{"compound": "AgAtCa2O6", "space_group": "R3", "method": "r²SCAN", "absorption of a small sphere in water (400 to 700 nm) [μm²/μm³]": 15, "absorption of a small sphere in water (700 to 1350 nm) [μm²/μm³]": 12}
{"compound": "Ag3HfBr8", "space_group": "C222", "method": "r2SCAN+rVV10", "states at Fermi level with spin-orbit coupling [per eV per atom]": 0.41}
{"compound": "BaHg2", "space_group": "P6/mmm", "method": "r²SCAN", "reflectance (450 nm) [%]": 36, "reflectance (550 nm) [%]": 48, "reflectance (633 nm) [%]": 60, "reflectance (650 nm) [%]": 62}
{"compound": "VMnB3", "space_group": "Cmcm", "method": "r²SCAN", "shear modulus [GPa]": 232, "Young's modulus [GPa]": 538}
{"compound": "HfO6PtSr2", "space_group": "C2/m", "method": "HSE03", "calculated band gap [eV]": 3.2}
{"compound": "GdOF", "space_group": "P4/nmm", "method": "PBEsol+U", "largest spin moment on one atom [μB]": 6.851}
{"compound": "BaCl4H2", "space_group": "Fddd", "method": "r2SCAN+rVV10", "hole mass (along a) [m_e]": 2.3, "hole mass (along c) [m_e]": 4.0, "hole mass (along b) [m_e]": 5.0}
{"compound": "Br6Pb4S", "space_group": "Cm", "method": "r2SCAN+rVV10", "mean Bader basin volume (Pb) [Å³]": 25.4, "mean Bader basin volume (S) [Å³]": 31.1, "mean Bader basin volume (Br) [Å³]": 33.7}
{"compound": "Cr3Fe", "space_group": "P2/m", "method": "r²SCAN", "field gradient Vzz (Fe) [×10²¹ V/m²]": -0.52, "field gradient's asymmetry (Fe)": 0.43}
{"compound": "Ca3Sn2O7", "space_group": "Cmc21", "system": "at 600 K", "method": "r²SCAN", "lattice thermal conductivity (a) [W/(m K)]": 2.5, "lattice thermal conductivity (b) [W/(m K)]": 2.8, "lattice thermal conductivity (c) [W/(m K)]": 2.9}
{"compound": "GeLaPt", "space_group": "I4_1md", "method": "r²SCAN", "permittivity at 633 nm (ε1)": -2.8, "permittivity at 633 nm (ε2)": 12}
{"compound": "wolframite nickel(II) tungstate", "system": "+2% biaxial strain in the (001) plane", "method": "SevenNet-0 (machine-learned potential)", "remark": "not the ground state", "lowest optical phonon at the zone centre (negative if imaginary) [cm⁻¹]": 89.04}
{"compound": "Cr3SiV2", "space_group": "P-3m1", "method": "r²SCAN", "net moment [μB per atom]": 0.0}
{"compound": "Br6InMnTb", "space_group": "P-31c", "method": "r2SCAN+U+rVV10", "electrons per atom (filled shells, Br 4p)": 5.4, "band centre from the valence band top (filled shells, Br 4p) [eV]": -2.65}
{"compound": "MgSiSr", "space_group": "Pnma", "system": "Li-on-Sr substitution", "method": "r2SCAN with HSE06 band edges", "transition level above valence band (0/-1) [eV]": 0.01, "transition level below conduction band (0/-1) [eV]": 0.35}
{"compound": "Fm-3m Ag(100) on P41212 Ti5Si4(001)", "method": "r2SCAN+rVV10", "work of separation [J/m²]": 2.47, "shortest distance across [Å]": 2.52, "contact potential [eV]": 0.64}
{"compound": "TlNiSO4", "space_group": "P21/m", "method": "r2SCAN+U", "volume [Å³ per atom]": 16}
{"compound": "Be2MgTe3", "space_group": "Cc", "system": "Pr-on-Mg substitution", "method": "r2SCAN+rVV10 with HSE06 band edges", "remark": "further charges may be stable", "unpaired electrons outside 4f shells (charge +1)": 0.00, "unpaired electrons outside 4f shells (charge 0)": 1}
{"compound": "Ru2HfSi", "space_group": "Cmcm", "method": "r²SCAN", "plasma frequency [eV]": 3.11, "rms Fermi velocity [×10⁵ m/s]": 3.11, "resistivity times mean free path [×10⁻¹⁶ Ω m²]": 17.1, "lowest plasma frequency [eV]": 2.80, "highest plasma frequency [eV]": 3.48, "resistivity times mean free path along best axis [×10⁻¹⁶ Ω m²]": 15.1}
{"compound": "Ni3RuSi2", "space_group": "Pmc2_1", "method": "r²SCAN", "elastic constant (C11) [GPa]": 352, "elastic constant (C12) [GPa]": 177, "elastic constant (C13) [GPa]": 190, "elastic constant (C22) [GPa]": 379, "elastic constant (C23) [GPa]": 180, "elastic constant (C33) [GPa]": 292}
{"compound": "CdMgSTe", "space_group": "P3m1", "system": "+0.5% uniaxial strain along [0001]", "method": "PET-OMat-S+D3(BJ) (machine-learned potential)", "lowest optical phonon at the zone centre (negative if imaginary) [cm⁻¹]": 33.89}
{"compound": "CaMn3O13P3", "space_group": "P2_1/m", "method": "r2SCAN+U shifted to the HSE06 gap", "refractive index at 589 nm (at 21° from a)": 1.81, "refractive index at 589 nm (along b)": 2.04, "refractive index at 589 nm (at 29° from c)": 2.06}
{"compound": "IrMoNbTi", "space_group": "F-43m", "method": "GGA-PBEsol", "density of states within about 0.2 eV of the Fermi level [states/eV per atom]": 0.398, "mean Fermi velocity [10⁵ m/s]": 3.916, "shear modulus (Hill average) [GPa]": 114.5, "Young's modulus (Hill average) [GPa]": 297.3, "elastic constant C11 [GPa]": 448.4, "elastic constant C12 [GPa]": 143.4}
{"compound": "Rb4ThO4", "space_group": "C2/m", "system": "at 300 K", "method": "r²SCAN", "median free path (heat carriers) [nm]": 20, "median speed (heat carriers) [km/s]": 1.8, "median lifetime (heat carriers) [ps]": 11}